{"formula": "orthorhombic Sr₂AmO₄", "sg": "Pbam, no. 55", "xc": "DFT (r2SCAN)", "unit cell volume (14 atoms) [Å³]": 225.1}
{"formula": "Sc6RuZn3", "sg": "P21/m", "xc": "DFT (r2SCAN)", "unit cell volume (Z = 2) [Å³]": 384.2}
{"formula": "rhombohedral In₅Al₂N₃As₄", "sg": "R3m, no. 160", "xc": "PET-OMAD-S (machine-learned potential)", "volume of the conventional unit cell (hexagonal axes, 42 atoms) [Å³]": 873.4, "volume per atom [Å³]": 20.80}
{"formula": "NbPt", "sg": "P4/mmm", "xc": "DFT (LDA)", "volume of the conventional unit cell (Z = 1) [Å³]": 31.04}